DFT (r2SCAN) predicts that tetragonal MgPd6Ag2 (space group P42/mnm) has a mean Bader basin volume (Mg) of 5.5 Å³, a mean Bader basin volume (Pd) of 16.9 Å³ and a mean Bader basin volume (Ag) of 16.3 Å³.

r²SCAN+U+rVV10 gives tetragonal CuCoBr4 (space group I-4) a mean Bader basin volume (Cu) of 13.8 Å³, a mean Bader basin volume (Co) of 13.2 Å³ and a mean Bader basin volume (Br) of 35.5 Å³.

r²SCAN+rVV10 predicts that rhombohedral PdPtTe3 (space group R-3) has a mean Bader basin volume (Pd) of 18.8 Å³, a mean Bader basin volume (Pt) of 21.2 Å³ and a mean Bader basin volume (Te) of 27.8 Å³.

DFT (r2SCAN) gives rhombohedral ScCr2GeS6 (space group R3) a mean Bader basin volume (Sc) of 10.1 Å³, a mean Bader basin volume (Cr) of 9.9 Å³, a mean Bader basin volume (Ge) of 13.0 Å³ and a mean Bader basin volume (S) of 23.8 Å³.

DFT (r2SCAN) predicts that orthorhombic Eu3In2O7 (space group Cmc21) has a mean Bader basin volume (Eu) of 16.4 Å³, a mean Bader basin volume (In) of 11.4 Å³ and a mean Bader basin volume (O) of 14.2 Å³.

DFT (r2SCAN) gives monoclinic Zn7Sb2O12 (space group C2/c) a mean Bader basin volume (Zn) of 9.8 Å³, a mean Bader basin volume (Sb) of 8.9 Å³ and a mean Bader basin volume (O) of 12.6 Å³.

r²SCAN+rVV10 predicts that hexagonal BCl3 (space group P63/m) has a mean Bader basin volume (B) of 3.1 Å³ and a mean Bader basin volume (Cl) of 31.9 Å³.

DFT (r2SCAN) gives orthorhombic Sc2NiPt3 (space group Cmmm) a mean Bader basin volume (Sc) of 9.5 Å³, a mean Bader basin volume (Ni) of 12.3 Å³ and a mean Bader basin volume (Pt) of 20.7 Å³.